At the r²SCAN+rVV10 level, SrPd2 (110) (Fd-3m)/ZnSe (110) (F-43m) shows a shortest distance across of 2.45 Å and an interface dipole of -2.29 eV.